Calculated properties

orthorhombic Pd7Se4 (100) grown on hexagonal AlN (11-20) by r²SCAN+rVV10 (remark: this method failed a lab check: work of separation) -> work of separation 1.84 J/m²
monoclinic InTaO4 (010) grown on tetragonal BaMoO4 (101) by r²SCAN+rVV10 -> work of separation 0.746 J/m², shortest distance across 2.20 Å, interface dipole 1.84 eV
interface between CoAl (110) and SrO-terminated SrTiO3 (001) by r²SCAN+rVV10 (remark: this method failed a lab check: a work of adhesion's change between two substrates) -> work of separation 0.880 J/m², work of adhesion (at most twice the metal's surface energy) 0.882 J/m², contact angle 132 degrees
cubic ThN (100) grown on cubic PbS (100) by r²SCAN+rVV10 (remark: this method failed a lab check: work of separation) -> work of separation 1.42 J/m²
SnSe (010) [Cmcm] grown on orthorhombic Zn2SnO4 (001) [spinel (100)] by r²SCAN+rVV10 -> work of separation 1.09 J/m², shortest distance across 2.22 Å, interface dipole 0.20 eV
interface between Rh (001) and MoN (10−11) by r²SCAN+rVV10 -> work of separation 4.37 J/m², work of adhesion (at most twice the metal's surface energy) 4.37 J/m², contact angle 65.0 degrees, spacing 1.89 Å
Cmcm Ta3N5(110) on P63/mmc AgCoO2(0001) by r²SCAN+rVV10 -> work of separation 1.23 J/m², shortest distance across 2.04 Å, interface dipole -0.30 eV
monoclinic Cu2GeSe3 (010) grown on orthorhombic LaInO3 (100) by r²SCAN+rVV10 -> work of separation 1.20 J/m², shortest distance across 1.83 Å, interface dipole 1.35 eV
Cd(0001) on CaWO4(001) (scheelite structure) by r²SCAN+rVV10 (remark: this method failed a lab check: a work of adhesion's change between two substrates) -> work of separation 0.370 J/m², work of adhesion (at most twice the metal's surface energy) 0.373 J/m², contact angle 101 degrees
orthorhombic P (010) grown on antiperovskite Na3OCl (100) by r²SCAN+rVV10 -> work of separation 0.55 J/m², shortest distance across 2.80 Å, interface dipole 1.02 eV
cubic YPd3 (100) grown on orthorhombic Mg2SiO4 (101) by r²SCAN+rVV10 (remark: this method failed a lab check: work of separation) -> work of separation 1.83 J/m²
cubic BaMoO3 (100) grown on α-Al (100) by r²SCAN+rVV10 -> work of separation 2.41 J/m², shortest distance across 1.98 Å, contact potential -1.12 eV
cubic NbN (100) grown on cubic NaCl (100) by r²SCAN+rVV10 (remark: this method failed a lab check: work of separation) -> work of separation 0.433 J/m²
Fd-3m SrPd2(100) on I4/mmm TiAl3(001) by r²SCAN+rVV10 -> work of separation 3.35 J/m², shortest distance across 2.52 Å, contact potential -0.38 eV
I-42m Zr3GeO8(101) on I-42d AgGaTe2(101) by r²SCAN+rVV10 -> work of separation 0.773 J/m², shortest distance across 1.83 Å
R-3c Fe2O3(0001) on R-3m Bi2Te3(0001) by r²SCAN+rVV10 -> work of separation 0.496 J/m², shortest distance across 2.71 Å, interface dipole 0.417 eV
Fm-3m Ag(111) on Fd-3m Ti2C(111), fit 2 by r²SCAN+rVV10 -> work of separation 3.24 J/m², shortest distance across 2.61 Å, contact potential -0.301 eV
P42/mnm MgF2(100) on Fm-3m CaTe(100) by r²SCAN+rVV10 -> work of separation 0.755 J/m², shortest distance across 2.26 Å, interface dipole 0.407 eV
Fm-3m SrCl2(110) on P63/mmc LaSeF(10-10), fit 2 by r²SCAN+rVV10 -> work of separation 0.505 J/m², shortest distance across 2.58 Å, interface dipole -0.213 eV
I4/mmm In(101) on Pmmn Cu3Sn(021), fit 3 by r²SCAN+rVV10 -> work of separation 1.41 J/m², shortest distance across 2.64 Å, contact potential -0.525 eV
B2 ErMg (110) grown on tetragonal PbTiO3 (100) by r²SCAN+rVV10 (remark: this method failed a lab check: work of separation) -> work of separation 2.67 J/m²
cubic ZnS (110) grown on orthorhombic CsS (101), coincidence cell 2 by r²SCAN+rVV10 -> work of separation 0.512 J/m², shortest distance across 2.39 Å, interface dipole 3.46 eV
cubic AlP (110) grown on tetragonal Ga2AsP (112) [zincblende (110)], coincidence cell 2 by r²SCAN+rVV10 -> work of separation 2.08 J/m², shortest distance across 2.37 Å, interface dipole -0.06 eV
Pnma P2O5(100) on P2/c MgWO4(110) by r²SCAN+rVV10 -> work of separation 0.51 J/m², shortest distance across 2.05 Å, interface dipole -0.41 eV